| Compound | Symmetry | Method | Remark | Result |
|---|---|---|---|---|
| NbHfAgO<sub>5</sub> | C2/c | HSE06 | - | unit cell volume (32 atoms) 502.1 Å³; volume per atom 15.69 Å³ |
| PbSiC<sub>2</sub> | R3m | rev-vdW-DF2 | - | cell volume V (hexagonal axes) 358.1 Å³; number of atoms in the cell 24 |
| Si<sub>4</sub>CSn<sub>3</sub> | Cm | HISS | - | volume of the unit cell (16 atoms) 324.9 Å³ |
| LiZn<sub>4</sub>PBi<sub>2</sub> | P4/mmm | PET-MAD-S 1.6 (machine-learned potential) | - | cell volume V 218.3 Å³; number of formula units Z 1 |
| Al<sub>3</sub>NaSi<sub>3</sub>O<sub>11</sub> | P2<sub>1</sub>/c | r2SCAN | - | cell volume V (72 atoms) 910.1 Å³; volume per atom 12.64 Å³ |
| Al<sub>2</sub>Sc<sub>6</sub>N | Fm-3m | PBEsol | - | volume of the conventional unit cell 677.2 Å³; number of formula units Z 4 |
| MgNiAs | F-43m | r2SCAN | - | volume of the unit cell 188.7 Å³; number of formula units Z 4; volume per atom 15.72 Å³ |
| NiPdGeSi | Pmn2<sub>1</sub> | LDA | - | cell volume V (8 atoms) 109.0 Å³ |
| IrBaAs | P2<sub>1</sub>3 | r2SCAN | - | cell volume V 300.5 Å³; number of formula units Z 4; volume per atom 25.04 Å³ |
| Al<sub>5</sub>Ru<sub>12</sub>Zr<sub>9</sub>Cs<sub>2</sub>Sb<sub>2</sub> | P-4m2 | r2SCAN | - | unit-cell volume 595.8 Å³; number of atoms in the cell 30 |
| SrBa<sub>5</sub>Te<sub>2</sub>Se<sub>4</sub> | C2/m | r2SCAN | - | unit cell volume (24 atoms) 911.9 Å³ |
| Ga<sub>8</sub>Ru<sub>4</sub>Gd | I4/mmm | PBEsol | - | cell volume V (26 atoms) 403.7 Å³; volume per atom 15.53 Å³ |
| MoPt3 | Pmmn | PBEsol | - | unit cell volume 119.6 Å³; number of formula units Z 2 |
| HfZrB2 | Amm2 | r2SCAN | - | unit cell volume 105.9 Å³; number of formula units Z 2 |
| ordered In0.5Ga0.25Al0.25Sb | P3m1, trigonal | PBE | - | volume of the conventional unit cell 265.9 Å³; number of atoms in the cell 8 |
| PbCo<sub>3</sub>MnSi<sub>3</sub> | R3 | PBEsol | - | volume of the conventional unit cell (hexagonal axes) 302.2 Å³; number of formula units Z 3; volume per atom 12.59 Å³ |
| Sn<sub>2</sub>Au<sub>2</sub>Ba | P2<sub>1</sub>/m | HSE06 | - | conventional cell volume (10 atoms) 263.2 Å³; volume per atom 26.32 Å³ |
| manganese metal | Im-3m | r2SCAN | - | volume of the unit cell (2 atoms) 21.85 Å³; volume per atom 10.93 Å³ |
| Cs<sub>2</sub>W<sub>3</sub>O<sub>12</sub>Te | P6<sub>3</sub> | PBE0 | - | unit-cell volume (Z = 2) 593.3 Å³ |
| iron(III) phosphate | Cc | PBE | - | unit cell volume 428.4 Å³; number of atoms in the cell 24 |
| Cs3ScBr6 | Fm-3m | r2SCAN | - | unit-cell volume 1743 Å³; number of formula units Z 4 |
| lead hydroxide bromide | P6<sub>3</sub>mc | r2SCAN | - | unit-cell volume (8 atoms) 162.1 Å³; volume per atom 20.26 Å³ |
| thulium orthophosphate | I4<sub>1</sub>/amd | r2SCAN+rVV10 | - | volume of the conventional unit cell 272.6 Å³; number of atoms in the cell 24 |
| AgPdY<sub>2</sub> | Fm-3m | vdW-DF2 | - | volume of the unit cell (Z = 4) 390.0 Å³ |
| Cu<sub>3</sub>Mg | Cmmm | PBE | - | unit-cell volume (Z = 2) 108.8 Å³; volume per atom 13.60 Å³ |
| Pa<sub>2</sub>SrS<sub>6</sub> | P-31m | r2SCAN+rVV10 | - | unit cell volume (Z = 1) 255.4 Å³; volume per atom 28.38 Å³ |
| thallium aluminum molybdate | P-3m1 | PBEsol | - | volume of the unit cell 196.5 Å³; number of formula units Z 1; volume per atom 16.37 Å³ |
| ZrYNO<sub>2</sub> | I2<sub>1</sub>2<sub>1</sub>2<sub>1</sub> | HSE06 | - | cell volume V 264.3 Å³; number of atoms in the cell 20 |
| Y(OH)F<sub>2</sub>·H<sub>2</sub>O | Pnma | r2SCAN+rVV10 | - | cell volume V (Z = 4) 287.7 Å³ |
| Pb<sub>2</sub>MnBa | I4/mmm | PET-OMat-S (machine-learned potential) | not the ground state | volume of the conventional unit cell (16 atoms) 541.1 Å³ |
| Mg4Pd3As | R-3m | r2SCAN | - | conventional cell volume (hexagonal axes, 24 atoms) 397.2 Å³ |
| table salt | - | r2SCAN+D3(BJ) | - | unit-cell volume (8 atoms) 171.2 Å³ |